First-principles data

compound & space group & case & functional & remark & result \\
\hline
tetragonal In2S3 & - & F_S defect, site 16h at 0 0.01 0.08 & DD-RSH-CAM & further charges may be stable & (+1/0) thermodynamic transition level above the valence band edge 2.23 eV; (+1/0) thermodynamic transition level below the conduction band edge 0.02 eV \\
ScAu2O4 & I41/a & - & PBEsol & - & heat of formation -1.26 eV per atom \\
BaCuSe4Te2 & I-42m, no. 121 & - & r2SCAN+rVV10 & - & reflectance trough wavelength 410 nm; dip reflectance 28 % \\
AsClF2 & Ama2, no. 40 & - & HSEsol & - & high-frequency dielectric constant 2.13; frequency of the lowest-lying optic mode at the zone centre 27 cm⁻¹; highest zone-centre vibrational frequency including the LO shift 696 cm⁻¹ \\